Calculated properties

## NbIr in contact with 4H-SiC(0001)
DFT (r2SCAN) results
interface energy E_int: 1.01 J/m^2

## VCoSi in contact with β-Ga₂O₃(100)
DFT (r2SCAN) results
interface energy E_int: 0.92 J/m^2

## Co₂Si in contact with O-terminated diamond(001)
DFT (r2SCAN) results
interface energy E_int: -1.70 J/m^2

## ErSb in contact with BP(001)
DFT (r2SCAN) results
interface energy E_int: 1.04 J/m^2

## VSi2 on InGaP2(001)
DFT (r2SCAN) results
interface energy E_int: 1.48 J/m^2

## Ta₅Sb₄ in contact with AlP(110)
DFT (r2SCAN) results
interface energy E_int: 1.23 J/m^2

## PdBi2 on ZnO(0001)
DFT (r2SCAN) results
interface energy E_int: 1.24 J/m^2

## Nb in contact with CdSe(0001)
DFT (r2SCAN) results
interface energy E_int: -0.03 J/m^2

## AuGa in contact with InGaP₂(110)
DFT (r2SCAN) results
interface energy E_int: 0.52 J/m^2

## Hf₃Rh₅ in contact with BeTe(110)
DFT (r2SCAN) results
interface energy E_int: 0.60 J/m^2

## ErSb on O-terminated diamond(111)
DFT (r2SCAN) results
interface energy E_int: -4.87 J/m^2

## Pd₂Ge in contact with GaN(0001)
DFT (r2SCAN) results
interface energy E_int: 1.85 J/m^2